{"formula": "CaAg2O4", "sg": "I41/a", "xc": "r²SCAN", "density [g/cm³]": 5.99, "E_hull (compound itself excluded from the hull) [meV atom⁻¹]": -61, "atomization energy per atom [eV/atom]": 3.85}
{"formula": "Cs4Sn3Br12", "sg": "R3m", "xc": "r2SCAN+rVV10", "density [g/cm³]": 4.39, "E_hull (compound itself excluded from the hull) [meV atom⁻¹]": 13, "atomization energy per atom [eV/atom]": 3.04}
{"formula": "Na2LiAlF6", "sg": "P-1", "xc": "r2SCAN+rVV10", "density [g/cm³]": 2.86, "atomization energy per atom [eV/atom]": 4.73}
{"formula": "La2Ni2I", "sg": "Ama2", "xc": "r²SCAN", "density [g/cm³]": 6.58, "E_hull (compound itself excluded from the hull) [meV atom⁻¹]": -71, "atomization energy per atom [eV/atom]": 4.47, "DOS at the Fermi level [per eV per atom]": 0.62}
{"formula": "cubic perovskite RbPbBr3", "xc": "r2SCAN+rVV10", "density [g/cm³]": 4.37, "E_hull (compound itself excluded from the hull) [meV atom⁻¹]": 85, "atomization energy per atom [eV/atom]": 3.05}
{"formula": "Fe2OF3", "sg": "Amm2", "xc": "r2SCAN+U", "density [g/cm³]": 4.40, "E_hull (compound itself excluded from the hull) [meV atom⁻¹]": 29}
{"formula": "Y2Te2S", "sg": "R-3m", "xc": "r2SCAN+rVV10", "density [g/cm³]": 5.08, "E_hull (compound itself excluded from the hull) [meV atom⁻¹]": 143, "atomization energy per atom [eV/atom]": 5.14}
{"formula": "Na2FeO4", "sg": "Cmcm", "xc": "GGA-PBE", "density [g/cm³]": 2.77, "E_hull (compound itself excluded from the hull) [meV atom⁻¹]": -87, "atomization energy per atom [eV/atom]": 4.19}
{"formula": "Ti2MoRh", "sg": "Fm-3m", "xc": "r²SCAN", "density [g/cm³]": 8.15, "E_hull (compound itself excluded from the hull) [meV atom⁻¹]": 25, "atomization energy per atom [eV/atom]": 5.65, "DOS at the Fermi level [per eV per atom]": 0.95}
{"formula": "MnFe4CoSi2", "sg": "R3m", "xc": "r²SCAN", "density [g/cm³]": 7.37, "E_hull (compound itself excluded from the hull) [meV atom⁻¹]": 55, "atomization energy per atom [eV/atom]": 4.74, "DOS at the Fermi level [per eV per atom]": 0.56}
{"formula": "W2CrB6", "sg": "Cmcm", "case": "spin-restricted", "xc": "GGA-PBE", "density [g/cm³]": 9.75, "atomization energy per atom [eV/atom]": 6.80, "DOS at the Fermi level [per eV per atom]": 0.12}
{"formula": "La2NiFeO6", "sg": "R-3", "xc": "r²SCAN", "density [g/cm³]": 6.98, "E_hull (compound itself excluded from the hull) [meV atom⁻¹]": 1, "atomization energy per atom [eV/atom]": 6.06, "DOS at the Fermi level [per eV per atom]": 0.02}
{"formula": "Sc2Ni3As", "sg": "P6_3/mmc", "xc": "GGA-PBE", "density [g/cm³]": 6.59, "E_hull (compound itself excluded from the hull) [meV atom⁻¹]": 72, "atomization energy per atom [eV/atom]": 4.95, "DOS at the Fermi level [per eV per atom]": 0.69}
{"formula": "MnPO4", "sg": "Pnma", "xc": "r2SCAN+U+rVV10", "density [g/cm³]": 3.70, "E_hull (compound itself excluded from the hull) [meV atom⁻¹]": 18, "measured": "density = 3.4 g/cm³ (purpurite)"}
{"formula": "FeAlBr6", "sg": "R3", "xc": "r2SCAN+rVV10", "density [g/cm³]": 4.32, "E_hull (compound itself excluded from the hull) [meV atom⁻¹]": -1, "atomization energy per atom [eV/atom]": 3.16}
{"formula": "Lu2Co15Cu2", "sg": "C2/m", "xc": "r²SCAN", "density [g/cm³]": 9.53, "E_hull (compound itself excluded from the hull) [meV atom⁻¹]": 22, "atomization energy per atom [eV/atom]": 4.67, "DOS at the Fermi level [per eV per atom]": 0.71}
{"formula": "Sr3CoO5", "sg": "P-43m", "xc": "r2SCAN+U", "density [g/cm³]": 4.46, "E_hull (compound itself excluded from the hull) [meV atom⁻¹]": 99}
{"formula": "RhZnAl", "sg": "I4mm", "xc": "r²SCAN", "density [g/cm³]": 7.91, "E_hull (compound itself excluded from the hull) [meV atom⁻¹]": 158, "atomization energy per atom [eV/atom]": 4.12, "DOS at the Fermi level [per eV per atom]": 0.34}
{"formula": "NaCuO2", "sg": "R-3m", "xc": "r²SCAN", "density [g/cm³]": 4.91, "E_hull (compound itself excluded from the hull) [meV atom⁻¹]": 42, "atomization energy per atom [eV/atom]": 3.78}
{"formula": "TlSn2As2", "sg": "R-3m", "xc": "r2SCAN+rVV10", "density [g/cm³]": 7.38, "E_hull (compound itself excluded from the hull) [meV atom⁻¹]": -12, "atomization energy per atom [eV/atom]": 3.20, "DOS at the Fermi level [per eV per atom]": 0.25}
{"formula": "BaFe2O3", "sg": "Immm", "xc": "r2SCAN+U", "density [g/cm³]": 6.04}
{"formula": "CaPtBi", "sg": "F-43m", "xc": "r²SCAN", "density [g/cm³]": 9.58, "E_hull (compound itself excluded from the hull) [meV atom⁻¹]": 30, "atomization energy per atom [eV/atom]": 4.19, "DOS at the Fermi level [per eV per atom]": 0.64}
{"formula": "ZrI3", "sg": "C2/c", "xc": "r2SCAN+D4", "density [g/cm³]": 5.07, "E_hull (compound itself excluded from the hull) [meV atom⁻¹]": 37, "measured": "ZrI3 (phase not stated): density = 5.18 g/cm³"}
{"formula": "Na7BaUP", "sg": "P4/nmm", "xc": "r²SCAN", "density [g/cm³]": 2.54, "E_hull (compound itself excluded from the hull) [meV atom⁻¹]": 64, "atomization energy per atom [eV/atom]": 2.08, "DOS at the Fermi level [per eV per atom]": 0.58}
{"formula": "LiZnVO4", "sg": "I-4", "xc": "r²SCAN", "density [g/cm³]": 3.47, "E_hull (compound itself excluded from the hull) [meV atom⁻¹]": 54, "atomization energy per atom [eV/atom]": 5.00, "measured": "LiZnVO4 (spinel, Fd-3m): density = 4.34 g/cm³ (high-pressure spinel form, X-ray density)"}
{"formula": "TaBeB", "sg": "Pnma", "xc": "GGA-PBE", "density [g/cm³]": 10.88, "E_hull (compound itself excluded from the hull) [meV atom⁻¹]": 173, "atomization energy per atom [eV/atom]": 6.55, "DOS at the Fermi level [per eV per atom]": 0.11}
{"formula": "Sn3Sb2", "sg": "P-3m1", "xc": "GGA-PBEsol", "density [g/cm³]": 6.674, "average nearest-neighbor distance [Å]": 3.117, "cell length a [Å]": 5.278, "lattice parameter c [Å]": 6.185, "average distance from the Sn site to its first coordination shell [Å]": 3.238}
{"formula": "K2Cu3InS4", "sg": "C222", "xc": "GGA-PBE", "density [g/cm³]": 3.96, "E_hull (compound itself excluded from the hull) [meV atom⁻¹]": 93, "atomization energy per atom [eV/atom]": 3.29}
{"formula": "Ca6GaBi2", "sg": "P-62m", "xc": "r2SCAN+rVV10", "density [g/cm³]": 4.26, "atomization energy per atom [eV/atom]": 3.12, "DOS at the Fermi level [per eV per atom]": 0.298}
{"formula": "Li2PdGa", "sg": "F-43m", "xc": "GGA-PBEsol", "density [g/cm³]": 5.821, "average nearest-neighbor distance [Å]": 2.601, "cell length a [Å]": 6.008, "average nearest-neighbor distance at the 8-coordinate Ga site [Å]": 2.601}
{"formula": "GdRhSi3", "sg": "I4mm", "xc": "r²SCAN", "density [g/cm³]": 6.73, "E_hull (compound itself excluded from the hull) [meV atom⁻¹]": -11, "atomization energy per atom [eV/atom]": 5.50, "DOS at the Fermi level [per eV per atom]": 0.31}
{"formula": "Na2MnF5", "sg": "P4/mmm", "xc": "r2SCAN+U", "density [g/cm³]": 2.75, "E_hull (compound itself excluded from the hull) [meV atom⁻¹]": 159}